With SevenNet-l3i5 (machine-learned potential), we obtain for K3LaF6 (C2/m) a conventional cell volume of 428.8 Å³, a number of formula units Z of 2 and a volume per atom of 21.44 Å³. Calculations on Mg3RhCu2 (P-3m1) with r2SCAN yield a conventional cell volume of 89.93 Å³, a number of atoms in the cell of 6 and a volume per atom of 14.99 Å³.